- LaW2Al4 (space group I4/mmm): DFT (PBEsol) conventional cell volume (14 atoms) 247.8 Å³
- CsTiCuBi2 (space group I-4m2): DFT (PBE) conventional cell volume (Z = 2) 324.9 Å³